Calculated properties

SrPb (P4/mmm) | r²SCAN (remark: doubtful: the cell and its end members may not have kept one structure) | enthalpy of mixing ΔH_mix with respect to pure Fm-3m strontium and Fm-3m lead -665.9 meV per atom